Ti4Ta9V5Ge6C12 (Cm) by r2SCAN => unit cell volume 885.6 Å³, number of atoms in the cell 72
KTi2Ta4Bi2 (I4/mmm) by r2SCAN => cell volume V (18 atoms) 390.2 Å³
CoVS3 (P21/m) by r²SCAN+rVV10 => cell volume 148.8 Å³, number of formula units Z 2, volume per atom 14.88 Å³
Pb5BeS3Se3 (P3m1) by PBEsol => volume of the unit cell (12 atoms) 366.2 Å³
Al2TeSBr2 (P-1) by optB88-vdW => unit cell volume (Z = 2) 360.9 Å³
Na3LiNb4O12 (R3) by PBEsol => unit cell volume (hexagonal axes, 60 atoms) 699.9 Å³
Ge3Si (P-4m2) by PBEsol => conventional cell volume 87.97 Å³, number of formula units Z 1
CsLaS2 (R3m) by r²SCAN+rVV10 => cell volume (hexagonal axes, Z = 3) 388.2 Å³
Fe2Al (I4_1/amd) by MACE-MPA-0 (machine-learned potential) => volume of the conventional unit cell (Z = 8) 289.2 Å³
Na2LiMnAs2 (Ibam) by r2SCAN => unit cell volume 497.0 Å³, number of formula units Z 4
ScNaS2 (R-3m) by PBEsol => volume of the unit cell (hexagonal axes) 290.4 Å³, number of atoms in the cell 12
Zr2HfO6 (Immm) by PBEsol => volume of the conventional unit cell (Z = 2) 193.4 Å³
Au3Ag2In2Sb3 (C2/m) by PET-OMat-S (machine-learned potential) => unit cell volume (Z = 2) 487.6 Å³, volume per atom 24.38 Å³
Pd2RhTe2 (Ibam) by r²SCAN+rVV10 => unit cell volume (Z = 4) 383.8 Å³
Cd4SeS3 (Cm) by PET-OMAD-S (machine-learned potential) => cell volume V 409.1 Å³, number of formula units Z 2
Os3Al (Fm-3m) by MACE-MPA-0 (machine-learned potential) => volume of the conventional unit cell (16 atoms) 223.8 Å³
Cs2AlAsS (Pbam) by HSE06+D3 => conventional cell volume 630.0 Å³, number of atoms in the cell 20
In2GeSe (P2_1/m) by r²SCAN+rVV10 => cell volume V (8 atoms) 218.4 Å³
PbAl2ZrO6 (P4/mmm) by PET-OMat-S+D3(BJ) (machine-learned potential) => cell volume V 102.3 Å³, number of formula units Z 1
Li2RhInO4 (P-3m1) by PBE => cell volume (8 atoms) 104.4 Å³
MnCoNiGe (P4/nmm) by r2SCAN => conventional cell volume (8 atoms) 94.72 Å³, volume per atom 11.84 Å³
W2N (P-31m) by PBE => cell volume V 112.3 Å³, number of atoms in the cell 9, volume per atom 12.48 Å³
LaPt3S4 (Pmmm) by r²SCAN+rVV10 => cell volume 153.8 Å³, number of formula units Z 1, volume per atom 19.23 Å³
LaSnSb2 (C2221) by r²SCAN+rVV10 => volume of the conventional unit cell 475.5 Å³, number of formula units Z 4, volume per atom 29.72 Å³
Nb3Pd4 (I4/mmm) by PBEsol => unit cell volume (Z = 2) 222.7 Å³
BaIr2As2 (P3_221) by r²SCAN+rVV10 => volume of the unit cell 321.8 Å³, number of formula units Z 3
fcc Ir (Fm-3m) by r2SCAN => unit cell volume (4 atoms) 57.17 Å³
ZrBr (P4/nmm) by r²SCAN+rVV10 => unit cell volume (Z = 2) 96.08 Å³, volume per atom 24.02 Å³
SnSiO4 (Cmmm) by PBE => volume of the conventional unit cell 122.4 Å³, number of formula units Z 2
TaTi2N3 (Cm) by r2SCAN => cell volume (12 atoms) 121.8 Å³, volume per atom 10.15 Å³
TiTaSe4 (Cmmm) by MACE-MPA-0 (machine-learned potential) => unit-cell volume (Z = 2) 284.9 Å³
Ca2SnSe3 (P-3m1) by PET-OMat-S (machine-learned potential) => volume of the unit cell (6 atoms) 163.7 Å³, volume per atom 27.28 Å³